Calculated properties

Mn3Pd20P6 [Fm-3m] was studied in r2SCAN meta-GGA, where its rms displacement along one axis at 0 K (Mn) equals 0.055 Å, its rms displacement along one axis at 0 K (Pd) equals 0.040 Å and its rms displacement along one axis at 0 K (P) equals 0.046 Å.
Within HSE06 hybrid DFT, the (010) Sn2Au5Sb2 surface [No. 12] (4.4 Å thick film) (remark: doubtful: the cells may differ in a second way, such as a distortion that only some of them made, so their differences needn't come from the stated change) is found to have a work function of 4.79 eV.